r²SCAN+rVV10 with independent particles and HSE06's gap gives UO2F2 [R-3m] an electronic permittivity by independent particles of 2.84, a Abbe number of 59.6, a limiting solar efficiency of a film 500 nm thick of 0.0 % and an absorption coefficient at 589 nm of 0.00 per μm.
r²SCAN+D4 with independent particles and r²SCAN+D4's gap predicts that LuCdCI [P-3m1] has an electronic permittivity by independent particles of 8.56 and a spread of the onset of absorption between polarisations of 0.20 eV.
r²SCAN+rVV10 with independent particles and HSE06's gap gives cesium monoxide (Cs2O) [P21/c] (gap: HSE06, wavelength: 405, thickness: 500) an electronic permittivity by independent particles of 4.06.
r²SCAN+rVV10 with independent particles and HSE06's gap gives Rb6Zn2O5 [C2/m] an electronic permittivity by independent particles of 3.06, a Abbe number of 15.4, a spread of the onset of absorption between polarisations of 0.75 eV, a limiting solar efficiency of a film 500 nm thick of 4.1 % and an absorption coefficient at 589 nm of 0.00 per μm.
r²SCAN+rVV10 with independent particles and HSE06's gap predicts that Sb2SiS3F4 [C2] has an electronic permittivity by independent particles of 4.17, a Abbe number of 11.2, a spread of the onset of absorption between polarisations of 0.12 eV, a limiting solar efficiency of a film 500 nm thick of 2.6 % and an absorption coefficient at 589 nm of 0.00 per μm.
r²SCAN+D4 with independent particles and HSE06's gap predicts that bismuth telluride chloride (BiTeCl) [P3m1] (gap: HSE06, wavelength: 589, thickness: 500) has an electronic permittivity by independent particles of 8.81.
r²SCAN+rVV10 with independent particles and HSE06's gap predicts that RbTl3Br2Cl2 [R-3m] (gap: HSE06, wavelength: 589, thickness: 500) has an electronic permittivity by independent particles of 4.62.
r²SCAN+rVV10 with independent particles and r²SCAN+rVV10's gap gives NaBa2NH2 [P-3m1] an electronic permittivity by independent particles of 5.45.
r²SCAN with independent particles and HSE06's gap predicts that Sr8Al12O21Te2 [Pm] has an electronic permittivity by independent particles of 3.28, a Abbe number of 15.5, a spread of the onset of absorption between polarisations of 0.62 eV and an absorption coefficient at 589 nm of 0.00 per μm.
r²SCAN+rVV10 with independent particles and HSE06's gap gives Rb2CuTaS4 [Fddd] an electronic permittivity by independent particles of 4.58, a Abbe number of 12.1, a spread of the onset of absorption between polarisations of 0.22 eV, a limiting solar efficiency of a film 500 nm thick of 2.0 % and an absorption coefficient at 589 nm of 0.00 per μm.
r²SCAN with independent particles and HSE06's gap predicts that SnSbSF3 [Pm] has an electronic permittivity by independent particles of 4.29, a Abbe number of 12.7, a spread of the onset of absorption between polarisations of 0.34 eV, a limiting solar efficiency of a film 500 nm thick of 2.4 % and an absorption coefficient at 589 nm of 0.00 per μm.
r²SCAN+rVV10 with independent particles and HSE06's gap gives Rb2TeI2Cl4 [I4/mmm] an electronic permittivity by independent particles of 4.80, a spread of the onset of absorption between polarisations of 0.01 eV, a limiting solar efficiency of a film 500 nm thick of 7.3 % and an absorption coefficient at 589 nm of 0.00 per μm.